Computed values

Mg1 O7 P2 Sr1 (P2₁/c)
functional: DFT-r2SCAN
strongest infrared line: 1104 cm-1
strongest infrared line's intensity: 1415 km/mol
total infrared intensity: 6910 km/mol
highest polar longitudinal frequency: 1213 cm-1